[r2SCAN] hafnium sulfide (Hf₅S₈) [#166], N at the S position (NS) (3-fold site), substitution level 1/16: average DOS within approximately ±0.4 eV of the Fermi level = 0.278 states/eV per atom
[BEEF-vdW] scandium sulfide (Sc₃S₄) [#2], P at the S position (PS) (4-fold site), substitution level 1/16: average DOS within approximately ±0.4 eV of the Fermi level = 0.293 states/eV per atom
[PBEsol] Ti8ZnC4 [I4/m] (remark: doubtful: the average over energy may be far from the value at the Fermi level itself, and can even change the other way): average DOS within approximately ±0.4 eV of the Fermi level = 0.696 states/eV per atom
[r2SCAN+SOC] Ti2Ir2NiCuGa2 [P-4m2], neutral Ti-on-Cu antisite, 32-atom cell: average DOS within approximately ±0.4 eV of the Fermi level = 0.696 states/eV per atom